Calculated properties

[r²SCAN+SOC] orthorhombic In2STe2 in Imm2, free holes: peak τ-scaled power factor σS²/τ at 300 K = 10 ×10¹⁰ W/(m K² s), peak τ-scaled power factor σS²/τ at 600 K = 33 ×10¹⁰ W/(m K² s), peak τ-scaled power factor σS²/τ at 900 K = 54 ×10¹⁰ W/(m K² s)
[r²SCAN+SOC] Au4SnP10 in R3m, electrons (remark: The undoped crystal's own electrons and holes change the coefficient by 10 μV/K or more up to 10²⁰ per cm³ at 300 K, up to 10²⁰ at 600 K and up to 10²⁰ at 900 K, and the second set's often at heavier doping and lower temperature too. Those values hang on the overlap, and on giving electrons and holes the same relaxation time. r2SCAN can close a real gap. HSE06 gives these bands no gap): peak τ-scaled power factor σS²/τ at 300 K = 4.1 ×10¹⁰ W/(m K² s), peak τ-scaled power factor σS²/τ at 600 K = 13 ×10¹⁰ W/(m K² s), peak τ-scaled power factor σS²/τ at 900 K = 23 ×10¹⁰ W/(m K² s)
[HSE06+SOC] triclinic O8TeTi3 in P1, free holes (remark: The holes are so heavy that they may hop rather than move in bands, which the calculation assumes): peak τ-scaled power factor σS²/τ at 300 K = 9.2 ×10¹⁰ W/(m K² s), peak τ-scaled power factor σS²/τ at 600 K = 9.1 ×10¹⁰ W/(m K² s), peak τ-scaled power factor σS²/τ at 900 K = 7.6 ×10¹⁰ W/(m K² s)
[HSE06+SOC] parakeldyshite (Na2O7Si2Zr), mobile electrons: peak τ-scaled power factor σS²/τ at 300 K = 3.1 ×10¹⁰ W/(m K² s), peak τ-scaled power factor σS²/τ at 600 K = 5.9 ×10¹⁰ W/(m K² s), peak τ-scaled power factor σS²/τ at 900 K = 7.1 ×10¹⁰ W/(m K² s)
[r²SCAN+SOC] monoclinic AgO8P3 in C2/m, free holes (remark: The holes are so heavy that they may hop rather than move in bands, which the calculation assumes): peak τ-scaled power factor σS²/τ at 300 K = 10 ×10¹⁰ W/(m K² s), peak τ-scaled power factor σS²/τ at 600 K = 8.5 ×10¹⁰ W/(m K² s), peak τ-scaled power factor σS²/τ at 900 K = 6.7 ×10¹⁰ W/(m K² s)
[HSE06+SOC] hexagonal Rb2Se2 in P-62m, mobile electrons: maximum power factor per unit relaxation time (PF/τ) for Seebeck magnitudes ≥ 100 μV/K at 300 K = 9.5 ×10¹⁰ W/(m K² s)
[r²SCAN+SOC] chalcopyrite N2SnZn in I-42d, free holes (remark: The undoped crystal's own electrons and holes change the coefficient by 10 μV/K or more up to 10¹⁹ per cm³ at 600 K and up to 10²⁰ at 900 K, and the second set's often at heavier doping and lower temperature too. Those values, of which some even have their sign reversed, hang on the gap, and on giving electrons and holes the same relaxation time. r2SCAN usually makes a gap too narrow. HSE06 gives these bands a gap of 1.18 eV): peak τ-scaled power factor σS²/τ at 300 K = 20 ×10¹⁰ W/(m K² s), peak τ-scaled power factor σS²/τ at 600 K = 56 ×10¹⁰ W/(m K² s), peak τ-scaled power factor σS²/τ at 900 K = 91 ×10¹⁰ W/(m K² s)
[r²SCAN+SOC] hexagonal Si2W in P6_222, free holes (remark: The undoped crystal's own electrons and holes change the coefficient by 10 μV/K or more up to 10¹⁹ per cm³ at 300 K, up to 10²⁰ at 600 K and up to 10²⁰ at 900 K, and the second set's often at heavier doping and lower temperature too. Those values, of which some even have their sign reversed, hang on the gap, and on giving electrons and holes the same relaxation time. HSE06 gives these bands a gap of 0.41 eV): maximum power factor per unit relaxation time (PF/τ) for Seebeck magnitudes ≥ 100 μV/K at 300 K = 8.7 ×10¹⁰ W/(m K² s), maximum power factor per unit relaxation time (PF/τ) for Seebeck magnitudes ≥ 100 μV/K at 600 K = 33 ×10¹⁰ W/(m K² s)
[HSE06+SOC] orthorhombic CaO6SrTi2 in Pmc2_1, mobile electrons: peak τ-scaled power factor σS²/τ at 300 K = 24 ×10¹⁰ W/(m K² s), peak τ-scaled power factor σS²/τ at 600 K = 63 ×10¹⁰ W/(m K² s), peak τ-scaled power factor σS²/τ at 900 K = 97 ×10¹⁰ W/(m K² s)
[HSE06+SOC] NiPd3S4 in P42/m, electrons: peak τ-scaled power factor σS²/τ at 300 K = 4.8 ×10¹⁰ W/(m K² s), peak τ-scaled power factor σS²/τ at 600 K = 14 ×10¹⁰ W/(m K² s), peak τ-scaled power factor σS²/τ at 900 K = 26 ×10¹⁰ W/(m K² s)
[r²SCAN+SOC] 2H-S2W in P6_3/mmc, free holes (remark: The undoped crystal's own electrons and holes change the coefficient by 10 μV/K or more up to 10¹⁸ per cm³ at 900 K, and the second set's often at heavier doping and lower temperature too. Those values hang on the gap, and on giving electrons and holes the same relaxation time. r2SCAN usually makes a gap too narrow. HSE06 gives these bands a gap of 1.60 eV): maximum power factor per unit relaxation time (PF/τ) for Seebeck magnitudes ≥ 100 μV/K at 300 K = 3.3 ×10¹⁰ W/(m K² s), maximum power factor per unit relaxation time (PF/τ) for Seebeck magnitudes ≥ 100 μV/K at 600 K = 10 ×10¹⁰ W/(m K² s), maximum power factor per unit relaxation time (PF/τ) for Seebeck magnitudes ≥ 100 μV/K at 900 K = 21 ×10¹⁰ W/(m K² s)
[HSE06+SOC] tetragonal BiFMgSr in P4/nmm, free holes: maximum power factor per unit relaxation time (PF/τ) for Seebeck magnitudes ≥ 100 μV/K at 300 K = 5.5 ×10¹⁰ W/(m K² s), maximum power factor per unit relaxation time (PF/τ) for Seebeck magnitudes ≥ 100 μV/K at 600 K = 26 ×10¹⁰ W/(m K² s)